Computed values

crystal; space group; system; functional; result
C4H6F4O2; P21/c, monoclinic; -; r²SCAN+rVV10; formation energy -0.95 eV per atom
Mg2HfPt9; P4/mmm, tetragonal; -; r2SCAN; "interband ε2 (3 eV) 14; interband ε2 (5 eV) 8.4"
C14H13NOS; P21; -; r²SCAN+rVV10; calculated least direct gap 3.20 eV
FrPaCl6; R-3m, rhombohedral; -; r²SCAN+rVV10; "energy above hull 0.0 meV/atom; density 3.97 g/cm³; formation energy with spin-orbit coupling -2.274 eV/atom"
Ba3CoRu2O9; Cmcm, orthorhombic; -; HSE06; "sizes of the largest moments within atomic spheres (Co) 2.64 μB; sizes of the largest moments within atomic spheres (Ru) 1.51 μB; sizes of the largest moments within atomic spheres (O) 0.23 μB"
Hf2CSe MAX phase; -; wavelength: 633, thickness: 10; r²SCAN+rVV10; "yellowness b* 11; chroma C* 12; share of sunlight that a flat surface absorbs 48 %; transmittance of daylight through a film 10 nm thick 39 %; width of the hyperbolic range of photon energy 0.00 eV; contrast of the reflectance between polarisations at 633 nm 20 points"
MgPb2Zn3Te6; P3m1; -; PBEsol; hole mass (harmonic mean over directions) 0.435 m_e
ZnAl14Si; Amm2, orthorhombic; -; r2SCAN; "elastic constant (C11) 143 GPa; elastic constant (C12) 63.9 GPa; elastic constant (C13) 61.9 GPa; elastic constant (C22) 142 GPa; elastic constant (C23) 69.7 GPa; elastic constant (C33) 136 GPa"
CaY5Se6(001) surface; C2/m, monoclinic; half a layer of CaY2 termination above 3 Se; r2SCAN; work function 3.08 eV
film of I4/mmm TiAl3 (112) on 4H SiC (11-20); -; -; r²SCAN+rVV10; "shortest distance across 2.06 Å; interface dipole -0.82 eV"
FeCuAl2; Fm-3m, cubic; -; r2SCAN; "electrons per atom (filled shells, Fe 3d) 7.1; band centre from the Fermi level (filled shells, Fe 3d) -2.00 eV; electrons per atom (filled shells, Cu 3d) 9.7; band centre from the Fermi level (filled shells, Cu 3d) -4.38 eV; electrons per atom (filled shells, Al 3p) 2.5; band centre from the Fermi level (filled shells, Al 3p) -4.44 eV"
film of Cmcm Hf3AlN (001) on I-42d CuGaTe2 (103); -; -; r²SCAN+rVV10; "shortest distance across 2.11 Å; interface dipole -0.733 eV"